Simulation summary

crystal; symmetry; theory; remark; result
Ba2Pd4AuSb3; P-4m2; r2SCAN; -; "cell volume (10 atoms) 239.8 Å³; volume per atom 23.98 Å³"
Ag1 Mn6 N2 Zn1; P4/mmm; MACE-MPA-0 (machine-learned potential); -; "cell volume 117.3 Å³; number of formula units Z 1"
In2 O3; P3121; vdW-DF-C09; -; "cell volume 187.7 Å³; number of atoms in the cell 15; volume per atom 12.52 Å³"
Ca1 I2; P-3m1; PBE; -; "cell volume 140.5 Å³; number of formula units Z 1; volume per atom 46.83 Å³"
CaLa2Ru; R-3m; PET-OMat-S (machine-learned potential); -; cell volume (hexagonal axes, Z = 3) 430.5 Å³
Cd4ZnS2Te3; R3m; PBE; -; "cell volume (hexagonal axes) 919.1 Å³; number of atoms in the cell 30"
Cd6 S2 Sn1 Te8 Zn3; P1; r2SCAN; -; "cell volume 631.1 Å³; number of formula units Z 1"
Ca3 Ga2 Mg6 Sr1; R3m; vdW-DF; -; cell volume (hexagonal axes, 36 atoms) 993.8 Å³
Co2 Hf3 Rh1; Cmmm; PBEsol; -; cell volume (Z = 2) 187.1 Å³
Al3 O12 Sc2 Y3; Ia-3d; B3LYP; -; "cell volume 1912 Å³; number of formula units Z 8"
La1 N6 Nb1 Ta2; I-4m2; r2SCAN; -; "cell volume 283.0 Å³; number of formula units Z 2"
Sb3GaSe2S2Te2; Cm; vdW-DF-C09; -; "cell volume 529.1 Å³; number of formula units Z 2"
C1 Ge1 Sn1 V1; Pmm2; revPBE; -; "cell volume 77.82 Å³; number of atoms in the cell 4; volume per atom 19.45 Å³"
Au2 Ba1 Ca1; Amm2; r2SCAN; -; "cell volume 236.9 Å³; number of formula units Z 2; volume per atom 29.61 Å³"
AcAuAl; Imm2; r2SCAN; -; "cell volume 307.0 Å³; number of atoms in the cell 12"
Mn8Ga2Al7Sn; Cmcm; r2SCAN; -; "cell volume 1085 Å³; number of atoms in the cell 72; volume per atom 15.07 Å³"
lillianite Pb3Bi2S6; -; LDA; -; cell volume (44 atoms) 1083 Å³
Bi1 Sb1 Te3; R3m; PET-MAD-S 1.6+D3(BJ) (machine-learned potential); -; "cell volume (hexagonal axes, Z = 3) 508.8 Å³; volume per atom 33.92 Å³"
Cu2 Hf2 Ta3 Zr1; I4mm; PBEsol; doubtful: it relaxed to a cell whose proportions differ from the given one's by over 8%; "cell volume 280.5 Å³; number of formula units Z 2"
Nb1 Ti1; Pmmn; WC; -; cell volume (Z = 2) 68.96 Å³
Rb2LaOsO6; Fm-3m; r2SCAN; -; cell volume (Z = 4) 629.6 Å³
Be5Fe; F-43m; r2SCAN; -; "cell volume 201.7 Å³; number of formula units Z 4; volume per atom 8.403 Å³"
wolframite-type FeWO4; -; r²SCAN+U; -; cell volume (Z = 2) 135.2 Å³
AgAu8; I4/mmm; r2SCAN; -; "cell volume 314.8 Å³; number of atoms in the cell 18"